Computed values

Q: What does r2SCAN, with independent particles give for HoNi₃Be₂ (P6/mmm)?
A: The film's extinction coefficient k at 248 nm is 2.17 and the film's refractive index n at 248 nm is 1.35.

Task: estimate the r2SCAN, with independent particles result for Pt₃CuZn₄ (I4/mmm).
Answer: film's extinction coefficient k at 248 nm 1.94 and film's refractive index n at 248 nm 1.95

Task: estimate the r2SCAN with the gap of HSE06, with independent particles result for SnVO₄ (Cmmm).
Answer: film's extinction coefficient k at 248 nm 0.67 and film's refractive index n at 248 nm 3.01

Task: estimate the r2SCAN with the gap of HSE06, with independent particles result for In6ReO12 (R-3).
Answer: film's extinction coefficient k at 248 nm 1.15 and film's refractive index n at 248 nm 2.05